Computed values

ullmannite-type PdSbS by DFT-r2SCAN → 50 K vibrational entropy 10.5 J/(mol K), 100 K vibrational entropy 34.5 J/(mol K), 200 K vibrational entropy 74.4 J/(mol K), 298 K vibrational entropy 101.7 J/(mol K), 600 K vibrational entropy 152.4 J/(mol K), 1000 K vibrational entropy 190.2 J/(mol K)
TmAsSe in Pnma by DFT-r2SCAN → energy above the ground-state hull 0.0 meV atom⁻¹, Fermi-level density of states 0.009 per eV per atom, γ_band 0.06 mJ/(mol K²), crystal density 8.32 g/cc
CuAlTeSe in Cc by DFT-r2SCAN → 50 K vibrational entropy 19.6 J/(mol K), 100 K vibrational entropy 53.2 J/(mol K), 200 K vibrational entropy 105.6 J/(mol K), 298 K vibrational entropy 141.6 J/(mol K), 600 K vibrational entropy 208.4 J/(mol K), 1000 K vibrational entropy 258.8 J/(mol K)
La-Pd-Ag compound LaPd4Ag in F-43m by DFT-r2SCAN → energy above the ground-state hull 17 meV atom⁻¹, atomization energy per atom 4.43 eV atom⁻¹, Fermi-level density of states 0.86 per eV per atom, γ_band 12.12 mJ/(mol K²), crystal density 10.12 g/cc
Mg4CdS5 in Cmc21 by r²SCAN, quasi-harmonic to first order, at constant pressure, with the electrons' part, if any → r2SCAN isobaric heat capacity at room temperature 222 J/(mol K)
amorphous Fe69Co15Ta10Zr6 by DFT-r2SCAN (remark: a learned potential made the glass) → phonon entropy at room temperature 3.73 k_B per atom, zero-point vibrational energy (ZPVE) 34.7 meV atom⁻¹
niobium iron silicide Nb4FeSi in P4/mcc by DFT-r2SCAN → energy above the ground-state hull 79 meV atom⁻¹, atomization energy per atom 6.10 eV atom⁻¹, Fermi-level density of states 0.91 per eV per atom, γ_band 12.84 mJ/(mol K²), crystal density 7.79 g/cc
Ni-Pt-Ga compound Ni2Pt3Ga3 in P63/mcm by DFT-r2SCAN → energy above the ground-state hull 100 meV atom⁻¹, atomization energy per atom 4.81 eV atom⁻¹, Fermi-level density of states 0.38 per eV per atom, γ_band 7.28 mJ/(mol K²), crystal density 13.9 g/cc, DFT+SOC formation energy -0.425 eV atom⁻¹
Ti2GaC MAX phase in P63/mmc by PBEsol+DMFT → γ 3.632 mJ/(mol K²)
LaGeBO5 in P31 by DFT-r2SCAN → heat capacity at 50 K and constant volume 22.4 J/(mol K), heat capacity at 100 K and constant volume 56.8 J/(mol K), heat capacity at 200 K and constant volume 102.4 J/(mol K), heat capacity at 298 K and constant volume 132.8 J/(mol K), heat capacity at 600 K and constant volume 174.4 J/(mol K), heat capacity at 1000 K and constant volume 189.6 J/(mol K)
2H-NbS2 in P63/mmc, +3% uniaxial strain along [11-20] by PBEsol+DMFT → γ 8.106 mJ/(mol K²); vs lab value: unstrained NbS2 (2H, P63/mmc): Sommerfeld coefficient 18 mJ/(mol K²) (approximate value)
Tl2Ra3O6 in I4/mmm by DFT-r2SCAN → energy above the ground-state hull 0.0 meV atom⁻¹, atomization energy per atom 4.18 eV atom⁻¹, Fermi-level density of states 0.07 per eV per atom, γ_band 2.0 mJ/(mol K²), crystal density 9.18 g/cc, DFT+SOC formation energy -1.841 eV atom⁻¹
ruthenium bromide RuBr3 in P63/mcm by r²SCAN+rVV10 → 50 K vibrational entropy 24.4 J/(mol K), 100 K vibrational entropy 61.2 J/(mol K), 200 K vibrational entropy 117.2 J/(mol K), 298 K vibrational entropy 154.4 J/(mol K), 600 K vibrational entropy 222.0 J/(mol K), 1000 K vibrational entropy 272.8 J/(mol K)
In3Ag2Co2Sb3 in P3m1 by PBEsol+DMFT → γ 15.31 mJ/(mol K²)
zirconium titanium arsenide ZrTiAs in I4/mmm by DFT-r2SCAN → heat capacity at constant pressure (T = 300 K) 70.8 J/(mol K), specific heat capacity at room temperature 0.331 kJ/(kg K), electronic contribution to the heat capacity 1.2 J/(mol K)
In5P3S3 in Pmm2 by r²SCAN+rVV10 → 50 K vibrational entropy 59 J/(mol K), 100 K vibrational entropy 140 J/(mol K), 200 K vibrational entropy 271 J/(mol K), 298 K vibrational entropy 365 J/(mol K), 600 K vibrational entropy 548 J/(mol K), 1000 K vibrational entropy 685 J/(mol K)
BaSr2As2 in P-3m1 by r²SCAN+rVV10 → 50 K vibrational entropy 38.0 J/(mol K), 100 K vibrational entropy 96.0 J/(mol K), 200 K vibrational entropy 173.0 J/(mol K), 298 K vibrational entropy 221.0 J/(mol K), 600 K vibrational entropy 307.0 J/(mol K), 1000 K vibrational entropy 370.5 J/(mol K)
La6CoNi2 in P21/c by DFT-r2SCAN → energy above the ground-state hull 57 meV atom⁻¹, atomization energy per atom 4.29 eV atom⁻¹, Fermi-level density of states 0.98 per eV per atom, γ_band 20.88 mJ/(mol K²), crystal density 6.45 g/cc
magnesium cobalt nickel carbide MgCoNi2C in P4/mmm by PBEsol+DMFT → γ 11.285 mJ/(mol K²)
TaNbW6 in P4/mmm, +2% biaxial strain in the (001) plane by PBEsol+DMFT (remark: doubtful: the k-mesh, or the interpolation on it, may be too coarse) → γ 6.528 mJ/(mol K²)
aluminum indium niobium oxide AlInNb2O8 in Cm by PET-OMAD-S (machine-learned potential) → isotropically averaged linear thermal expansion coefficient (TEC) at room temperature 2.402 ×10⁻⁶ K⁻¹, Grüneisen parameter at room temperature 0.500, C_p at room temperature 225.5 J/(mol K), S at 298.15 K 226.6 J/(mol K)
Al3RhGa2 in Immm by PBEsol+DMFT → γ 3.894 mJ/(mol K²)
BaSiF6 in R-3m by DFT-PBEsol → isotropically averaged linear thermal expansion coefficient (TEC) at room temperature 19.33 ×10⁻⁶ K⁻¹, CTE perpendicular to c at room temperature 15.70 ×10⁻⁶ K⁻¹, linear thermal expansivity along c at room temperature 26.61 ×10⁻⁶ K⁻¹, Grüneisen parameter at room temperature 1.412, C_p at room temperature 159.76 J/(mol K), S at 298.15 K 182.96 J/(mol K); vs lab value: standard entropy 39 cal/(mol K) (298 K)
LaMnPN in P4/nmm by DFT-r2SCAN → energy above the ground-state hull 20 meV atom⁻¹, atomization energy per atom 5.07 eV atom⁻¹, Fermi-level density of states 0.12 per eV per atom, γ_band 1.16 mJ/(mol K²), crystal density 6.62 g/cc